Computed values

monoclinic Cs₂PdPt₂O₄ [No. 12] by r2SCAN+rVV10 -> calculated smallest direct band-gap energy Eg,dir 1.17 eV